First-principles data

According to PBEsol, tetragonal Pb3S2Se (I4/mmm) has a cell volume V (Z = 2) of 319.6 Å³.
At the HSE06+D3 level, rhombohedral RhTh2Br2 (R-3m) shows a unit cell volume (hexagonal axes) of 430.9 Å³ and a number of formula units Z of 3.
At the r²SCAN+rVV10 level, monoclinic HfGeF8 (P21/c) shows a unit cell volume of 588.4 Å³ and a number of formula units Z of 4.
At the r²SCAN+rVV10 level, triclinic C3Se8 (P-1) shows a cell volume V (22 atoms) of 518.5 Å³.
At the PBEsol level, trigonal Ga5AlN3As3 (P3m1) shows a unit cell volume (Z = 1) of 197.2 Å³.
At the PET-OMat-S (machine-learned potential) level, tetragonal TiWRuPt (P4mm) shows a volume of the unit cell (Z = 1) of 62.44 Å³.
At the r2SCAN level, cubic Ta4InTe4Se4 (F-43m) shows a unit-cell volume of 1377 Å³, a number of atoms in the cell of 52 and a volume per atom of 26.47 Å³.
At the r²SCANh level, orthorhombic BeAl7Ta16O48 (Cmmm) shows a unit cell volume (Z = 2) of 1524 Å³.
According to PET-OMat-S (machine-learned potential), zinc-blende InP (F-43m) has a unit cell volume of 211.6 Å³, a number of atoms in the cell of 8 and a volume per atom of 26.46 Å³.
According to PBEsol, rhombohedral SrZrN2 (R-3m) has a unit cell volume (hexagonal axes, Z = 3) of 171.4 Å³ and a volume per atom of 14.29 Å³.
At the vdW-DF level, cubic CoN (F-43m) shows a unit cell volume (8 atoms) of 80.63 Å³.
At the vdW-DF3-opt2 level, Li2InAlSe4 (I-4) shows a conventional cell volume of 394.0 Å³ and a number of formula units Z of 2.
At the SevenNet-0 (machine-learned potential) level, hexagonal MoFeCo2P2 (P-62m) shows a unit-cell volume of 209.3 Å³, a number of atoms in the cell of 18 and a volume per atom of 11.63 Å³.
According to HSE06+D3, orthorhombic V2C (Pbcn) has a cell volume V (12 atoms) of 121.8 Å³.
According to MACE-MPA-0 (machine-learned potential), monoclinic Sb2RuTiO6 (C2/m) has a unit cell volume of 261.2 Å³, a number of formula units Z of 2 and a volume per atom of 13.06 Å³.
At the GFN1-xTB (tight binding) level, SnSi4Ge5 (I-4m2) shows a unit-cell volume of 479.5 Å³, a number of formula units Z of 2 and a volume per atom of 23.97 Å³.
According to PET-MAD-S 1.6 (machine-learned potential), tetragonal Tl2NaLaF6 (I4/m) has a unit-cell volume (Z = 2) of 364.7 Å³.
According to PET-OMat-S (machine-learned potential), monoclinic Pt3Ni2 (C2/m) has a unit cell volume of 138.4 Å³, a number of atoms in the cell of 10 and a volume per atom of 13.84 Å³.
According to r²SCAN+U, triclinic LiMnSi2O6 (P-1) has a cell volume V of 211.2 Å³ and a number of atoms in the cell of 20.
At the PET-OMat-S (machine-learned potential) level, Cd5S2Se3 (I-4m2) shows a cell volume V (20 atoms) of 566.9 Å³.
At the SevenNet-l3i5 (machine-learned potential) level, cubic Cd4Te3Se (P-43m) shows a unit-cell volume of 278.3 Å³ and a number of formula units Z of 1.
According to PBEsol, tetragonal Nb3Mo4Cu (I4/mmm) has a unit cell volume of 251.7 Å³ and a number of formula units Z of 2.
At the PBEsol level, SrRhO3 (Pnma) shows a volume of the conventional unit cell of 260.8 Å³ and a number of formula units Z of 4.
According to BEEF-vdW, orthorhombic Cu4ZnCdGe2Se8 (Amm2) has a unit cell volume (32 atoms) of 765.7 Å³ and a volume per atom of 23.93 Å³.
At the r2SCAN level, orthorhombic BaSm2O4 (Pnma) shows a unit cell volume of 464.0 Å³, a number of formula units Z of 4 and a volume per atom of 16.57 Å³.
At the MACE-MPA-0 (machine-learned potential) level, RuCu (R-3m) shows a volume of the unit cell (hexagonal axes) of 78.96 Å³ and a number of formula units Z of 3.
According to PBEsol, TiTaV2O6 (R3) (remark: doubtful) has a cell volume (hexagonal axes) of 308.3 Å³ and a number of atoms in the cell of 30.
At the r²SCAN+rVV10 level, orthorhombic HgZn(AsO4)(OH) (Pnma) shows a conventional cell volume (Z = 4) of 410.8 Å³.
According to PET-OMAD-S (machine-learned potential), CaSO4 (Pmn21) has a conventional cell volume of 152.8 Å³ and a number of atoms in the cell of 12.
According to rVV10, orthorhombic OsOCl2 (Immm) has a unit cell volume of 149.8 Å³ and a number of atoms in the cell of 8.
At the PBEsol level, Li3P (Fm-3m) shows a conventional cell volume (Z = 4) of 209.0 Å³ and a volume per atom of 13.06 Å³.
At the PET-OMAD-S (machine-learned potential) level, orthorhombic Ti6AlSn (Pmm2) shows a cell volume V (8 atoms) of 134.4 Å³.